Computed values

r²SCAN+rVV10 gives WRuO5 (P-1) a volume of the conventional unit cell (Z = 10) of 788.2 Å³. r2SCAN gives Ga5AlNi2Ru4 (I4mm) a unit cell volume of 311.6 Å³, a number of atoms in the cell of 24 and a volume per atom of 12.98 Å³. PBE predicts that CdZnO2 (P3m1) has a unit-cell volume of 117.1 Å³, a number of formula units Z of 2 and a volume per atom of 14.64 Å³. PBE predicts that AlBN2 (P3m1) has a unit cell volume (Z = 2) of 66.55 Å³.